Calculated properties

Compound  Symmetry  System  Method  Electronic specific heat coefficient Cel/T [mJ/(mol K²)]
NbTaSc2Ge2  P-4m2  -  PBEsol+DMFT  19.026
GaMnSi  I4/mmm  +1% (001) biaxial strain  PBEsol+DMFT  5.661
Ta4Nb  P-1  -  PBEsol+DMFT  17.705
AuV2S4  Imm2  -  PBEsol+DMFT  18.578
Ga3Co4V  Cmcm  -  PBEsol+DMFT  42.040
Al6AgCu2Co6  Fmmm  -  PBEsol+DMFT  99.33
Hf2RhAu3  P4mm  (110) surface, 4.9 Å film  PBEsol+DMFT  10.824
Er4Co4BC3  Fmmm  -  PBEsol+DMFT  68.69
RuCo3Ag  R3m  -  PBEsol+DMFT  48.255
CuTa5  P2/m  -  PBEsol+DMFT  9.924
HfV2PtS8  C2/m  -  PBEsol+DMFT  36.06
GaCrVC  P-3m1  -  PBEsol+DMFT  6.348